Calculated properties

* Cu2HgGeTe2Se2 (#5), Cu monovacancy, in the growth regime where the defect forms most readily: r2SCAN+rVV10 with HSE06 band edges formation energy with Fermi level at valence band top (charge 0) 0.33 eV, formation energy with Fermi level at valence band top (charge -1) 0.39 eV
* Bi2GeSe4 (#166), Se monovacancy, 6c site at fractional coordinates (0, 0, 0.13), growth optimized for forming this defect: r2SCAN+rVV10 with HSE06 band edges (remark: further charges may be stable) formation energy with Fermi level at valence band top (charge +2) 0.06 eV, formation energy with Fermi level at valence band top (charge 0) 1.40 eV
* La3CuO2S3 (#62), N replacing S, 4c site at fractional coordinates (0.09, 0.25, 0.43), growth optimized for forming this defect: r2SCAN with HSE06 band edges formation energy with Fermi level at valence band top (charge +1) 3.52 eV, formation energy with Fermi level at valence band top (charge 0) 2.70 eV, formation energy with Fermi level at valence band top (charge -1) 3.23 eV
* Mg5ZnO6 (#12), Mg antisite on the Zn site, in the growth regime where the defect forms most readily: r2SCAN with HSE06 band edges (remark: Its formation energy is below zero at every Fermi level, so either the crystal takes up this defect in bulk, or a competing phase that would limit it isn't listed) formation energy with Fermi level at valence band top (charge 0) -0.27 eV
* Ba2LaBiO6 (#12), Bi monovacancy, in the growth regime where the defect forms most readily: r2SCAN with HSE06 band edges formation energy with Fermi level at valence band top (charge +3) 1.03 eV, formation energy with Fermi level at valence band top (charge +2) 1.90 eV, formation energy with Fermi level at valence band top (charge 0) 5.97 eV, formation energy with Fermi level at valence band top (charge -1) 7.96 eV, formation energy with Fermi level at valence band top (charge -2) 10.55 eV, formation energy with Fermi level at valence band top (charge -3) 12.65 eV
* HgGa4P4Se (#160), C replacing P, under growth conditions most conducive to the defect, on the 3a site at (0, 0, 0.84): r2SCAN with HSE06 band edges formation energy with Fermi level at valence band top (charge 0) 3.04 eV, formation energy with Fermi level at valence band top (charge -1) 3.10 eV
* Be2Sn2As3P (#5), Cr replacing Sn, in the growth regime where the defect forms most readily: r2SCAN with HSE06 band edges formation energy with Fermi level at valence band top (charge 0) 1.53 eV, formation energy with Fermi level at valence band top (charge -1) 2.18 eV, formation energy with Fermi level at valence band top (charge -2) 3.48 eV, formation energy with Fermi level at valence band top (charge -3) 5.40 eV
* kesterite Ag2ZnGeS4, H interstitial defect, in the growth regime where the defect forms most readily: r2SCAN with HSE06 band edges formation energy with Fermi level at valence band top (charge +1) 0.35 eV, formation energy with Fermi level at valence band top (charge -1) 3.64 eV